r2SCAN with HSE06 band edges run on aktashite (Cu6Hg3As4S12), mercury-site vacancy finished: (0/−) charge transition level above the VBM = 0.04 eV, (0/−) charge transition level below the CBM = 1.21 eV, (−/2−) charge transition level above the VBM = 0.16 eV, (−/2−) charge transition level below the CBM = 1.09 eV
r2SCAN with HSE06 band edges run on spinel ZnGa2O4, oxygen interstitial finished: (+/0) charge transition level above the VBM = 1.35 eV, (+/0) charge transition level below the CBM = 3.05 eV, (0/−) charge transition level above the VBM = 4.00 eV, (0/−) charge transition level below the CBM = 0.40 eV, (−/2−) charge transition level above the VBM = 4.34 eV
HSE run on tetragonal Ag2BeSiS4 in I-4, silver-site vacancy, site 2c at 0 0.5 0.25 finished: (0/−) charge transition level above the VBM = 0.19 eV, (0/−) charge transition level below the CBM = 3.19 eV
r2SCAN+rVV10 with HSE06 band edges run on CuAlTe2 in I-42d, interstitial Te finished: (+/0) charge transition level above the VBM = 0.08 eV, (+/0) charge transition level below the CBM = 2.18 eV, (0/−) charge transition level above the VBM = 1.49 eV, (0/−) charge transition level below the CBM = 0.77 eV, (−/2−) charge transition level above the VBM = 1.86 eV, (−/2−) charge transition level below the CBM = 0.40 eV
r²SCAN run on 3C-SiC in F-43m, nitrogen–phosphorus defect pair (N(C)–P(Si)) finished: (2+/0) charge transition level above the VBM = 1.53 eV
r2SCAN with HSE06 band edges run on orthorhombic PtSiSb in Pbca, silicon-site vacancy finished: (0/−) charge transition level above the VBM = 0.33 eV, (0/−) charge transition level below the CBM = 0.05 eV
HSE run on tetragonal InAlSb2 in P-4m2, tin at the indium position (remark: further charges may be stable) finished: (+/0) charge transition level above the VBM = 1.25 eV, (+/0) charge transition level below the CBM = 0.01 eV
r2SCAN with HSE06 band edges run on γ-WO3, sulfur at the oxygen position, site 4e at 0.22 0.04 0.51 (remark: further charges may be stable) finished: (4+/0) charge transition level above the VBM = 2.33 eV, (4+/0) charge transition level below the CBM = 0.57 eV
HSE run on tetragonal Na5Nd4Si4O16F in I-4, magnesium at the neodymium position (remark: further charges may be stable; 4f levels left out) finished: (0/−) charge transition level above the VBM = 1.03 eV, (0/−) charge transition level below the CBM = 5.29 eV
r2SCAN with HSE06 band edges run on Th2S5 in Pbcn, F on S's site, site 4c at 0 0.75 0.25 (remark: further charges may be stable) finished: (+/−) charge transition level above the VBM = 2.10 eV, (+/−) charge transition level below the CBM = 0.63 eV
DD-RSH-CAM run on tetragonal SrWO4 in P4/nbm, oxygen-site vacancy finished: (2+/+) charge transition level above the VBM = 3.98 eV, (2+/+) charge transition level below the CBM = 3.14 eV, (+/0) charge transition level above the VBM = 4.65 eV, (+/0) charge transition level below the CBM = 2.48 eV, (0/−) charge transition level above the VBM = 6.40 eV, (0/−) charge transition level below the CBM = 0.73 eV
DD-RSH-CAM run on tetragonal Ba2YHO3 in P4/nmm, oxygen-site vacancy, site 2c at 0.25 0.25 0.92 finished: (2+/+) charge transition level above the VBM = 3.62 eV, (2+/+) charge transition level below the CBM = 2.18 eV, (+/0) charge transition level above the VBM = 4.32 eV, (+/0) charge transition level below the CBM = 1.49 eV, (0/−) charge transition level above the VBM = 5.30 eV, (0/−) charge transition level below the CBM = 0.50 eV